We ran r²SCAN on InPt$_{2}$Y$_{2}$ (Cmmm) and found that its lightness (L*) is 76, its a* value is 2, its b* value is 6 and its CIELAB chroma is 6.

When AlInMg (C2/m) is calculated with r²SCAN, the lightness (L*) is 95, the a* value is 0.00, the b* value is 0.00 and the CIELAB chroma is 1.

When Sn$_{3}$Pd$_{4}$Sr$_{2}$Sb (P-4m2) is calculated with r²SCAN, the lightness (L*) is 82, the a* value is 0.00, the b* value is 20 and the CIELAB chroma is 20.

When Ta4CuP (P4/mcc) is calculated with r²SCAN, the lightness (L*) is 80, the a* value is -4, the b* value is 2 and the CIELAB chroma is 4.

We ran r²SCAN on SnAg$_{2}$Mg$_{3}$ (P4/mmm) and found that its lightness (L*) is 93, its a* value is 0.00, its b* value is 4 and its CIELAB chroma is 4.

When Li2MgPd2In2 (R-3m) is calculated with r²SCAN, the lightness (L*) is 86, the a* value is -2, the b* value is 29 and the CIELAB chroma is 29.

We ran r²SCAN on Sr$_{2}$P$_{3}$ (Pnna) and found that its lightness (L*) is 60, its a* value is 3, its b* value is 0.00 and its CIELAB chroma is 3.

We ran r²SCAN on Al$_{10}$Pd$_{2}$Ca (Cmcm) and found that its lightness (L*) is 86, its a* value is 1, its b* value is 0.00 and its CIELAB chroma is 1.

When CoBe5 (F-43m) is calculated with r²SCAN, the lightness (L*) is 74, the a* value is -4, the b* value is 4 and the CIELAB chroma is 6.

When AgCa$_{2}$Sb (Fm-3m) is calculated with r2SCAN+rVV10, the lightness (L*) is 68, the a* value is 4, the b* value is -9 and the CIELAB chroma is 10.

When Ir$_{2}$Rh$_{4}$W (C2/m) is calculated with r²SCAN, the lightness (L*) is 88, the a* value is 1, the b* value is 1 and the CIELAB chroma is 2.

When Au$_{2}$PtSc (I4/mmm) is calculated with r²SCAN, the lightness (L*) is 78, the a* value is -2, the b* value is 3 and the CIELAB chroma is 4.

We ran r²SCAN on PtSmSi (I4$_{1}$md) and found that its lightness (L*) is 76, its a* value is 0.00, its b* value is 16 and its CIELAB chroma is 16.

We ran r²SCAN on Ir$_{2}$NiMo (I4/mmm) and found that its lightness (L*) is 83, its a* value is 0.00, its b* value is -5 and its CIELAB chroma is 5.

When YLa$_{2}$Se$_{3}$ (P-3m1) is calculated with r2SCAN+rVV10, the lightness (L*) is 66, the a* value is 3, the b* value is 28 and the CIELAB chroma is 29.

We ran r²SCAN on Sn$_{4}$Zr$_{5}$ (P6$_{3}$/mcm) and found that its lightness (L*) is 74, its a* value is 4, its b* value is 2 and its CIELAB chroma is 5.

When SnZnBa$_{2}$ (Fm-3m) is calculated with r²SCAN, the lightness (L*) is 84, the a* value is -7, the b* value is -2 and the CIELAB chroma is 7.

We ran r²SCAN on Ga$_{2}$Ag$_{5}$Sr$_{2}$ (P4/mmm) and found that its lightness (L*) is 83, its a* value is -2, its b* value is 1 and its CIELAB chroma is 3.

When Mg3TiPt4 (P4/mmm) is calculated with r²SCAN, the lightness (L*) is 82, the a* value is 3, the b* value is 3 and the CIELAB chroma is 4.

When Ga$_{3}$ZnSr (I4mm) is calculated with r²SCAN, the lightness (L*) is 81, the a* value is 2, the b* value is 4 and the CIELAB chroma is 4.

We ran r²SCAN on LaCo2Zn5 (Immm) and found that its lightness (L*) is 85, its a* value is -3, its b* value is 6 and its CIELAB chroma is 7.

We ran r²SCAN on Y$_{6}$GeP$_{2}$S$_{3}$ (C2/m) and found that its lightness (L*) is 58, its a* value is 2, its b* value is -1 and its CIELAB chroma is 2.

We ran r²SCAN on CuMg$_{2}$ (Fddd) and found that its lightness (L*) is 95, its a* value is -1, its b* value is 3 and its CIELAB chroma is 4.

When Ta2MnCoIr2Zn2 (P-4m2) is calculated with r²SCAN, the lightness (L*) is 75, the a* value is 0.00, the b* value is -1 and the CIELAB chroma is 1.

When TlMgBa (P4/nmm) is calculated with r²SCAN, the lightness (L*) is 73, the a* value is 9, the b* value is -7 and the CIELAB chroma is 11.

When BaCoSi2 (Pmmn) is calculated with r²SCAN, the lightness (L*) is 73, the a* value is 4, the b* value is 11 and the CIELAB chroma is 12.

When In$_{4}$AuPtY$_{2}$ (Amm2) is calculated with r²SCAN, the lightness (L*) is 80, the a* value is 1, the b* value is 2 and the CIELAB chroma is 3.

When Ni$_{4}$ZrSc$_{2}$Ge$_{4}$ (Immm) is calculated with r²SCAN, the lightness (L*) is 76, the a* value is -2, the b* value is 4 and the CIELAB chroma is 5.

We ran r²SCAN on V6FeRh (Cmmm) and found that its lightness (L*) is 83, its a* value is 1, its b* value is 6 and its CIELAB chroma is 6.

When RuCo$_{3}$Hf$_{4}$ (I4/mmm) is calculated with r²SCAN, the lightness (L*) is 73, the a* value is -1, the b* value is -4 and the CIELAB chroma is 5.

When In$_{3}$RuSc (Pm-3m) is calculated with r²SCAN, the lightness (L*) is 75, the a* value is 0.00, the b* value is 2 and the CIELAB chroma is 2.

When SnGaInY (Pmmm) is calculated with r²SCAN, the lightness (L*) is 87, the a* value is -1, the b* value is 1 and the CIELAB chroma is 2.